First-principles data

Calculations on Zr2CoSi2 in C2/m with r2SCAN+rVV10 yield a density of 6.22 g/cm³, an energy above competing phases of -6 meV/atom, a cohesive energy of 6.23 eV/atom and a states at Fermi level of 0.37 per eV per atom. Calculations on C10H2N4O8Pb3 in C2/c with r2SCAN+SOC yield a valence spin splitting of 0.00 meV, a valence spin splitting coefficient α of 0.00 eV Å, a conduction spin splitting of 0.00 meV and a conduction spin splitting coefficient α of 0.00 eV Å. Calculations on neutral Fe_Al in FeAlF6 in R-3 (32-atom cell) with r2SCAN+rVV10 yield a net spin moment of the cell of 25 μB and a largest spin moment on one atom of 4.217 μB. With r2SCAN+rVV10 shifted to the HSE06 gap, we obtain for Cs2KPb2Cl7 in I4/mmm an onset of direct absorption at 1 per μm of 3.22 eV, a calculated onset above band gap of 0.00 eV, an onset of direct absorption at 10 per μm of 3.80 eV, a direct absorption at 589 nm of 0.00 per μm and an efficiency of an ideal solar cell 0.5 μm thick by direct absorption of 2.7 %. With r²SCAN, we obtain for CrAsTe in P213 a bulk modulus of 77 GPa. Calculations on BaCr2Nb2O11 in C2 with r2SCAN+U yield an electron mass (along b) of 4.0 m_e and an electron mass (at 13° from the normal to the ab plane) of 22 m_e. Calculations on 2-MnP4 in P-1 with revTPSS yield a spin moment of Mn of 0.00 μB. Calculations on Th3P4-type titanium(IV) nitride in I-43d with PBEsol yield a lowest optical phonon at the zone centre (negative if imaginary) of 181.3 cm⁻¹.